{"formula": "HfZrO4", "sg": "Pc", "case": "Ga on Hf's site next to Mg on Hf's site, an ordered alloy", "xc": "PBE0", "remark": "the host may rearrange around Ga_Hf–Mg_Hf(+1); the host may rearrange around Ga_Hf–Mg_Hf(0)", "(0/+) donor level above the valence band [eV]": 1.13}